DFT results

Compound  Space group  Functional  Result
Sn3PtS8  P-3m1  rVV10  cell volume V 268.8 Å³; number of formula units Z 1; volume per atom 22.40 Å³
TlCl3  R-3c  r2SCAN  cell volume V (hexagonal axes, 24 atoms) 637.7 Å³
WMoSrBaO8  I-4m2  WC  cell volume V (24 atoms) 430.3 Å³; volume per atom 17.93 Å³
Pt12VSc3  P4/mmm  r2SCAN  cell volume V (Z = 1) 248.0 Å³
AlCsSeTe  Fmmm  PET-MAD-S 1.6 (machine-learned potential)  cell volume V (32 atoms) 1106 Å³
AgNaF4  C2/m  r2SCAN  cell volume V 174.2 Å³; number of formula units Z 2
HgNaTe  C2/m  PBEsol  cell volume V (12 atoms) 378.7 Å³
Au2NiMg3  P4/mmm  PBEsol  cell volume V (Z = 1) 96.45 Å³
PdAg2F6  P-3m1  r2SCAN  cell volume V 112.8 Å³; number of formula units Z 1
AuKSe  Cmcm  PBE  cell volume V 389.8 Å³; number of atoms in the cell 12
W3NbSe8  Pmm2  GFN1-xTB (tight binding)  cell volume V 221.7 Å³; number of atoms in the cell 12
Ga4Au4Sr  P4/nbm  r2SCAN  cell volume V 380.0 Å³; number of atoms in the cell 18
GaLaOS2  Pbcm  r2SCAN+D3(BJ)-ATM  cell volume V 367.1 Å³; number of atoms in the cell 20
CuKC2  P4/mmm  r2SCAN  cell volume V 89.23 Å³; number of formula units Z 1; volume per atom 22.31 Å³
Cu4Pt6WMo  I4/mmm  PBEsol  cell volume V (24 atoms) 331.1 Å³
Cs2Na3Br5  C2/m  r2SCAN  cell volume V (20 atoms) 700.2 Å³; volume per atom 35.01 Å³